Computed values

Calculations on Fe2Al3Si3 (P21/c) with DFT-HSE06 yield a computed band gap of 0.0 eV. Calculations on orthorhombic Sr₂Ag₅In₅ (Pmmm) with DFT-r2SCAN yield a states at the Fermi level per eV per atom of its element (Sr 4d) of 0.54, a states at the Fermi level per eV per atom of its element (Ag 4d) of 0.053, a states at the Fermi level per eV per atom of its element (In 5s) of 0.065 and a states at the Fermi level per eV per atom of its element (In 5p) of 0.46.